DFT results

TiNb2Cr [No. 123], on the lattice of TiV2Cr; HSE06; calculated E_gap 0.0 eV
BaO-terminated BaSnO3(001) (cubic perovskite type) covered by Cu(001); r²SCAN+rVV10 with HSE06 band edges; n-SBH -0.26 eV
Y6In2N [No. 225]; r²SCAN, with independent particles; extinction coefficient κ of the film at a wavelength of 193 nm 1.92; n_film(193 nm) 1.01
CuFeCrO4 [No. 91]; r²SCAN+U; opposite-spin valence band edge below the VBM 0.11 eV; opposite-spin CBM relative to the overall CBM 0.70 eV
Mo4Rh2CoNi [Pmm2], 1 + 1 superlattice; r2SCAN (remark: doubtful: the average over energy may be far from the value at the Fermi level itself, and can even change the other way); density of states within about 0.4 eV of the Fermi energy 0.757 states/eV per atom
ordered Ba0.5Ca0.5CrO4 [No. 164]; r2SCAN; principal component of the electric field gradient at the barium site -17.2 ×10²¹ V/m²; Ba-site field-gradient asymmetry parameter 0.00; Ba quadrupolar coupling constant C_Q (absolute value) 97.9 MHz; highest pure quadrupole resonance frequency of barium 49.0 MHz; principal component of the electric field gradient at the calcium site -3.42 ×10²¹ V/m²; Ca-site field-gradient asymmetry parameter 0.00
Pt4AgB [No. 15]; r2SCAN; platinum 5d occupation number per atom 9.0; platinum 5d band centre (filled states only, Fermi level at zero) -3.15 eV; silver 4d occupation number per atom 9.8; silver 4d band centre (filled states only, Fermi level at zero) -4.27 eV; boron 2p occupation number per atom 2.5; boron 2p band centre (filled states only, Fermi level at zero) -5.76 eV
Pm-3n Mo3Ga(111) on P-6m2 InSe(0001); r²SCAN+rVV10 (remark: this method failed a lab check: work of separation); W_sep 1.81 J/m2
(C2H6)(CH4)(HCl)2(PBrF2) [No. 1]; the Bethe-Salpeter equation (on r²SCAN's bands); BSE binding energy of the lowest singlet exciton 2.969 eV; singlet–triplet exchange splitting of the lowest exciton 1566.0 meV; f_osc (first bright exciton, optimal polarization) 0.4 per nm³; total oscillator strength of the lowest bright exciton 0.13 per nm³; splitting between the lowest singlet and the first non-dark singlet 0.000 meV; energy separation from S_1 to the first bright excitonic state 0.000 meV
Na6CdO4 [P42/nmc]; r2SCAN; ⟨q_Bader⟩(Na) 0.83 e; ⟨q_Bader⟩(Cd) 1.02 e; ⟨q_Bader⟩(O) -1.50 e
Pb4Sn3S6Se [No. 8], at 4 GPa; PBEsol; lattice parameter a 13.49 Å; unit-cell edge length b 4.063 Å; lattice parameter c 12.19 Å; mass density 7.281 g/cm³; average distance from each atom to its closest neighbor 2.836 Å; shortest center-to-vertex distance in the Sn coordination polyhedron 2.772 Å
PbIn2CrF8 [No. 2]; r²SCAN+U; ΔE_hull 78 meV atom⁻¹; mass density 5.73 g/cm³; SOC-corrected formation energy -2.502 eV atom⁻¹